{"compound": "N2Sc3", "space_group": "R-3m", "method": "AM05", "DOS near E_F (about ±0.2 eV) [states/eV per atom]": 0.601}
{"compound": "ThSi2-type YSi2", "space_group": "I41/amd", "system": "(110) surface, 8.3 Å film", "method": "rev-vdW-DF2", "DOS near E_F (about ±0.2 eV) [states/eV per atom]": 0.432}